Computed values

According to RPA@r2SCAN, IrKS2 [R-3m, #166] has a formation energy of -0.9 eV per atom.
At the r2SCAN level, GaNi8 [I4/mmm, #139] shows a formation energy of -0.1 eV per atom.
According to r2SCAN+SOC, Pt8Re [I4/mmm, #139] has a formation energy of 0.0 eV per atom.
At the r2SCAN+rVV10 level, AgDyFr2Cl6 [Fm-3m, #225] shows a formation energy of -2.2 eV per atom.